Calculated properties

| compound | space group | method | remark | Pugh ratio (K/G) | longitudinal elastic wave velocity (vl) [km/s] | transverse speed of sound [km/s] | Debye sound velocity vD [km/s] | Debye temperature [K] | κL,min [W/m-K] |
|---|---|---|---|---|---|---|---|---|---|
| CaYMo2O8 | #82 | r²SCAN+U | - | 3.08 | 5.67 | 2.70 | 3.04 | 389 | 1.1 |
| CaPd2GeSi | #129 | r²SCAN | metallic, and in good metals electrons carry most of the heat | 3.30 | 4.84 | 2.25 | 2.53 | 287 | 0.75 |
| MgRuGe2 | #63 | r²SCAN | metallic, and in good metals electrons carry most of the heat | 1.67 | 5.48 | 3.16 | 3.51 | 415 | 1.0 |
| Mn4SiAsP2 | #25 | r²SCAN | metallic, and in good metals electrons carry most of the heat | 1.25 | 5.74 | 3.57 | 3.93 | 476 | 1.2 |
| LaOs4B4 | #86 | r²SCAN | metallic, and in good metals electrons carry most of the heat | 2.22 | 5.63 | 2.99 | 3.34 | 423 | 1.2 |
| NiGeO3 | Pmma | r²SCAN+U | - | 2.11 | 4.97 | 2.68 | 2.99 | 400 | 1.2 |
| Cs2TaCl6 | #225 | r²SCAN+rVV10 | - | 3.30 | 2.34 | 1.09 | 1.22 | 118 | 0.26 |
| Ag3Ga6Al | #164 | r²SCAN | metallic, and in good metals electrons carry most of the heat | 3.25 | 3.84 | 1.79 | 2.02 | 233 | 0.62 |
| CaNi3AlB | #191 | r²SCAN | metallic, and in good metals electrons carry most of the heat | 2.06 | 6.42 | 3.48 | 3.89 | 493 | 1.4 |
| Zn2SnSe4 | #82 | r²SCAN+rVV10 | - | 1.79 | 3.75 | 2.12 | 2.36 | 240 | 0.52 |
| ordered YAgTe1.5S0.5 | #8 | r²SCAN+rVV10 | - | 2.15 | 3.74 | 2.00 | 2.24 | 222 | 0.48 |
| CaIrO4 | #4 | r²SCAN | metallic, and in good metals electrons carry most of the heat | 1.98 | 5.41 | 2.97 | 3.31 | 428 | 1.2 |
| Ba2Sn3Ge2 | C2/m | r²SCAN | metallic, and in good metals electrons carry most of the heat | 1.80 | 3.30 | 1.86 | 2.07 | 195 | 0.39 |
| SrBiTeO6 | #163 | r²SCAN | - | 2.30 | 4.64 | 2.43 | 2.72 | 324 | 0.85 |
| Eu5(BO3)3Cl | #20 | r²SCAN | - | 3.11 | 4.37 | 2.07 | 2.33 | 285 | 0.80 |
| Cs5Hg19 | #87 | r²SCAN | metallic, and in good metals electrons carry most of the heat | 3.32 | 1.59 | 0.74 | 0.83 | 77 | 0.16 |
| CsCuAs | #12 | r²SCAN+rVV10 | metallic, and in good metals electrons carry most of the heat | 2.03 | 2.89 | 1.58 | 1.76 | 168 | 0.35 |
| TaNi4Au | #216 | r²SCAN | metallic, and in good metals electrons carry most of the heat | 2.25 | 5.29 | 2.79 | 3.12 | 402 | 1.1 |
| ZrAgB | #63 | r²SCAN | metallic, and in good metals electrons carry most of the heat | 1.63 | 5.95 | 3.46 | 3.84 | 469 | 1.2 |
| ordered RuSn0.5Si0.5 | #123 | r²SCAN | metallic, and in good metals electrons carry most of the heat | 3.29 | 5.57 | 2.59 | 2.92 | 356 | 1.0 |
| Sr2MgBiSb | #36 | r²SCAN+rVV10 | - | 1.62 | 3.40 | 1.98 | 2.19 | 201 | 0.39 |
| Ba3Zn2Sn4 | #12 | r²SCAN | metallic, and in good metals electrons carry most of the heat | 1.37 | 3.66 | 2.23 | 2.46 | 229 | 0.44 |
| Ti2Cr4Si5 | #72 | r²SCAN | metallic, and in good metals electrons carry most of the heat | 1.20 | 8.00 | 5.03 | 5.54 | 706 | 1.8 |
| Ag2SnTeS2 | #36 | r²SCAN+rVV10 | - | 4.46 | 3.49 | 1.45 | 1.64 | 163 | 0.40 |
| PdCu2Ga3 | Pmc21 | r²SCAN | metallic, and in good metals electrons carry most of the heat | 2.48 | 4.51 | 2.31 | 2.59 | 318 | 0.87 |
| Pd2HfF8 | #12 | r²SCAN | - | 2.56 | 3.63 | 1.84 | 2.06 | 255 | 0.70 |
| LiCrS2 | P-3m1 | r²SCAN | - | 1.47 | 6.23 | 3.72 | 4.12 | 489 | 1.2 |
| La2ZnTiO6 | P21/c | r²SCAN | - | 2.27 | 6.33 | 3.33 | 3.73 | 480 | 1.4 |
| Mg5CdO6 | C2/m | r²SCAN | - | 1.49 | 8.18 | 4.87 | 5.39 | 745 | 2.1 |
| Y2Ag2Zn | P4/mbm | r²SCAN | metallic, and in good metals electrons carry most of the heat | 5.25 | 3.63 | 1.41 | 1.60 | 168 | 0.45 |
| MoSbO5 | #14 | r²SCAN+U | - | 1.43 | 5.78 | 3.48 | 3.84 | 493 | 1.3 |
| AgCuF3 | #2 | r²SCAN | - | 3.82 | 4.05 | 1.79 | 2.02 | 259 | 0.79 |